Calculated properties

crystal & symmetry & functional & volume of the conventional unit cell (Z = 2) [Å³] & volume per atom [Å³] \\
\hline
Y2AuO2 & I4/mmm & r2SCAN & 177.8 & 17.78 \\